Simulation summary

Crystal; Symmetry; Theory; Remark; Result
La4CoAu3; P4/mmm, #123; r2SCAN; -; "electrons per atom (filled shells, La 5d) 2.3; band centre from the Fermi level (filled shells, La 5d) -2.21 eV; electrons per atom (filled shells, La 4f) 0.2; band centre from the Fermi level (filled shells, La 4f) -1.83 eV; electrons per atom (filled shells, Co 3d) 7.7; band centre from the Fermi level (filled shells, Co 3d) -1.99 eV"
TlLaIn2Cl6; R3, #146; HSE06+BSE; doubtful; "binding energy of the lowest direct exciton 1.002 eV; energy of the lowest bright exciton 3.356 eV; onset of strong absorption (10 per μm) 3.414 eV; reflectance at 589 nm 13.69 %; refractive index at 589 nm 2.175"
Ge3Te2Se; Cm, #8; r2SCAN+rVV10; -; "density 5.94 g/cm³; cohesive energy 3.40 eV/atom"
3R-MoSe2; -; r2SCAN and r2SCAN+rVV10; signs depend on the cell's orientation; "electrons' part of the Pockels coefficient (r33) 1.63 pm/V; electrons' part of the Pockels coefficient (r51) 0.13 pm/V; electrons' part of the Pockels coefficient (r22) -0.03 pm/V; electrons' part of the Pockels coefficient (r13) 0.05 pm/V"